DFT results

Formula & Symmetry & Functional & Result \\
\hline
Li2GeO3 & C2/c & r2SCAN & lattice thermal conductivity in its best direction at 300 K by the Boltzmann equation in r2SCAN 7.36 W/(m K) \\
Ca$_8$PtZn$_2$ & C2/m & r2SCAN & electrons per atom (filled shells, Pt 5d) 9.5; band centre from the Fermi level (filled shells, Pt 5d) -2.99 eV; electrons per atom (filled shells, Zn 3d) 10; band centre from the Fermi level (filled shells, Zn 3d) -7.04 eV \\